Ba₂N (R3̄m)
functional: rev-vdW-DF2
unit cell volume (hexagonal axes): 319.9 Å³
number of atoms in the cell: 9
volume per atom: 35.55 Å³

Mg2MoN2Br (P-6m2)
functional: PET-MAD-S 1.6 (machine-learned potential)
volume of the unit cell: 81.73 Å³
number of formula units Z: 1